{"compound": "Ba3CaTa2O9", "space_group": "P-3m1", "method": "r2SCAN", "mean atomic volume [A^3/atom]": 14.7}